## Be2MgBaF8 [C2/m]
r²SCAN results
Mg quadrupolar coupling constant CQ (absolute value): 6.52 MHz
frequency of the uppermost Mg NQR line: 1.91 MHz
electric field gradient Vzz at Be: -0.156 ×10²¹ V/m²
beryllium electric field gradient (EFG) asymmetry parameter: 0.12
Be quadrupolar coupling constant CQ (absolute value): 0.200 MHz
frequency of the uppermost Be NQR line: 0.100 MHz

## AgMgBa2 [Cmcm]
r²SCAN results
unscreened plasma frequency: 2.90 eV
√⟨v_F²⟩: 3.40 ×10⁵ m/s
figure of merit ρ0λ: 21.3 ×10⁻¹⁶ Ω m²
smallest intraband plasma frequency: 2.77 eV
largest intraband plasma frequency: 2.99 eV
ρλ product along the best axis: 20.3 ×10⁻¹⁶ Ω m²

## InRuSr2O6 [Fm-3m]
SevenNet-0 (machine-learned potential) results
remark: not the ground state; without LO-TO splitting
highest optical phonon frequency at Γ: 774 1/cm

## Cu3Mo [Pmmm]
HSE results
remark: without LO-TO splitting
highest optical phonon frequency at Γ: 242 1/cm

## Ag8Mg3Ba3 [Immm]
r²SCAN results
ε2^inter(0.5 eV): 79
ε2^inter(0.75 eV): 59
ε2^inter(1 eV): 37
ε2^inter(1.25 eV): 26
ε2^inter(1.5 eV): 19
ε2^inter(2 eV): 12

## In7Ni4Y3 [C2/m]
r²SCAN results
volume-normalized absorption cross section of a small nanosphere in water (400–700 nm): 19 μm²/μm³
volume-normalized absorption cross section of a small nanosphere in water (700–1350 nm): 4.8 μm²/μm³

## ZnCa5O6 [C2/m]
r²SCAN results
mean Bader charge on calcium atoms: 1.52 e
mean Bader charge on zinc atoms: 1.24 e
mean Bader charge on oxygen atoms: -1.48 e

## Zr2CaTeO8 [Cmmm], Li at the Ca position (LiCa)
HSE results
(1+/1-) CTL above the VBM: 0.83 eV
(1+/1-) CTL below the CBM: 3.11 eV

## KSeO2F [P21/m]
HSE results
theoretical Eg (direct): 4.90 eV
theoretical band gap in the presence of spin-orbit coupling: 4.88 eV

## Ba3InCmS6 [R-3c]
HSE results
theoretical energy band gap: 3.38 eV

## La5GeSi2 [I4/mcm]
r²SCAN results
mean Bader atomic volume of lanthanum: 27.0 Å3
mean Bader atomic volume of germanium: 35.2 Å3
mean Bader atomic volume of silicon: 29.1 Å3

## TbSb2O4Cl [P4/mmm]
r²SCAN results
E_f: -2.21 eV per atom

## boron monoselenide (BSe) [Fmm2]
r²SCAN+rVV10 results
ΔE_hull: 33 meV/atom
cohesion energy: 4.71 eV per atom
mass density: 4.52 g/cm^3

## Cs3Li2PuBr9 [P-3m1]
r²SCAN+U results
average volume per atom: 35.0 A^3/atom

## CrGa16Sr7Te16Se16 [P2]
r²SCAN results
remark: the magnetic order is undecided
largest site-resolved magnetic moment: 3.68 Bohr magnetons
magnetization: 0.03 T
E(lowest non-FM order) − E(FM): 0.0 meV per magnetic atom

## GaCrSbO6 [P42nm]
r²SCAN+U and HSE06 results
stiffness coefficient c11: 303 GPa
stiffness coefficient c12: 193 GPa
stiffness coefficient c13: 163 GPa
stiffness coefficient c33: 463 GPa
stiffness coefficient c44: 72.4 GPa
stiffness coefficient c66: 220 GPa

## Al10Si2O19 [Pm]
r²SCAN results
effective LO phonon energy ħω_LO: 92 meV

## LiPbLaSe3 [P21/m]
r²SCAN+SOC results
spin-splitting energy ΔE (VB): 0.00 meV
linear spin-splitting coefficient for holes: 0.00 eV Å
magnitude of the conduction-band spin splitting: 0.00 meV
conduction band spin splitting parameter αc: 0.00 eV Å

## HfH2Se2 [C2/m]
r²SCAN+D3(BJ) results
bulk elastic modulus: 17 GPa

## AlGa2Ca5 [I4/mcm]
r²SCAN results
average volume per atom: 29.9 A^3/atom

## HfS2(0001)/KPrO2(0001) stack
r²SCAN+rVV10 results
ideal work of separation (W_sep): 0.42 J m⁻²
shortest interatomic distance across the interface: 3.32 Å
potential step due to the interface dipole: 3.33 eV

## Pt5HfSi [P4/mmm]
r²SCAN results
remark: metallic, and in good metals electrons carry most of the heat
B/G: 2.60
longitudinal acoustic velocity: 4.54 km/s
transverse sound velocity: 2.29 km/s
mean acoustic wave velocity: 2.57 km/s
Debye characteristic temperature: 304 K
κph,min: 0.81 W m⁻¹ K⁻¹

## PtAgPS2 [Cmc21]
r²SCAN results
mean Bader charge on silver atoms: 0.44 e
mean Bader charge on platinum atoms: 0.17 e
mean Bader charge on phosphorus atoms: 0.56 e
mean Bader charge on sulfur atoms: -0.58 e

## Zn3NpAs3 [R-3]
r²SCAN shifted to the HSE06 gap results
theoretical optical absorption onset relative to Eg: 0.67 eV
energy at which direct absorption first reaches 10 per micrometre: 1.42 eV
direct absorption coefficient at 589 nm: 22 per μm
η_max of an ideal 0.5 μm thick solar cell (direct transitions only): 9.6 %